alpha-MgH2 (P42/mnm), carriers: holes; full matrix elements in PBEsol, on HSE06's bands; hole mobility calculated with full matrix elements 12 cm2/V·s
B3 beryllium telluride, carriers: holes; full matrix elements in PBEsol, on HSE06's bands; hole mobility calculated with full matrix elements 520 cm2/V·s
K5LiO2S (P4/mmm, #123); full matrix elements in PBEsol, on HSE06's bands; hole mobility calculated with full matrix elements 1 cm2/V·s